Simulation summary

Sc8MoB12O3 (P-3m1) by r²SCAN -> crystal density 4.35 g/cc, cohesive energy 6.48 eV per atom, total DOS at the Fermi energy 0.31 per eV per atom
La2NiRhO6 (P21/c, no. 14) by r2SCAN+U -> crystal density 7.24 g/cc, signed distance to the hull of all other phases (positive above) -26 meV atom⁻¹
InCr2BS6 (Pnma) by r2SCAN+rVV10 -> crystal density 3.93 g/cc, signed distance to the hull of all other phases (positive above) 20 meV atom⁻¹, cohesive energy 4.31 eV per atom
Zr6PdBi2 (P-62m, no. 189) by r²SCAN -> crystal density 8.684 g/cc, average nearest-neighbor distance ⟨dNN⟩ 2.904 Å, lattice constant a 7.954 Å, length of lattice vector c 3.740 Å, average distance from the Pd site to its 6 nearest neighbors 2.706 Å
glassy Si0.49Sr0.42Al0.09Ox by a learned potential -> density (d) 3.388 g/cc, atomic density 66.699 atoms/nm³, average cation coordination 5.217
Co5Pt4 (Cmcm) by r²SCAN -> crystal density 15.17 g/cc, signed distance to the hull of all other phases (positive above) 61 meV atom⁻¹, cohesive energy 5.22 eV per atom, total DOS at the Fermi energy 0.62 per eV per atom
Ag4BaAs2 (R-3m, no. 166) by r²SCAN -> crystal density 7.689 g/cc, average nearest-neighbor distance ⟨dNN⟩ 2.783 Å, lattice constant a 4.610 Å, length of lattice vector c 25.29 Å, average distance from the Ag site to the atoms in its nearest-neighbour shell 2.880 Å
K3VO3 (C2/m, no. 12) by r2SCAN+U -> crystal density 2.85 g/cc, signed distance to the hull of all other phases (positive above) 107 meV atom⁻¹
K15NaNi8O16 (Cm) by r2SCAN+U -> crystal density 2.87 g/cc, signed distance to the hull of all other phases (positive above) 11 meV atom⁻¹
Fe8SiO3(PO4)(P2O7)3 (P1) by r2SCAN+U -> crystal density 3.87 g/cc, signed distance to the hull of all other phases (positive above) 18 meV atom⁻¹
Li2ScMg15Ge9 (F222, no. 22) by r²SCAN -> crystal density 3.09 g/cc, signed distance to the hull of all other phases (positive above) 27 meV atom⁻¹, cohesive energy 2.88 eV per atom, total DOS at the Fermi energy 0.27 per eV per atom
CsCl-type TbTl by r2SCAN+rVV10 -> crystal density 11.32 g/cc, total DOS at the Fermi energy 0.664 per eV per atom